At the PET-OMat-S (machine-learned potential) level, Cu5NiAl6 in Cmmm shows a unit cell volume (24 atoms) of 311.1 Å³.
According to PET-MAD-S 1.6 (machine-learned potential), Rb2AgTeH in P4/mmm has a volume of the unit cell of 148.8 Å³ and a number of atoms in the cell of 5.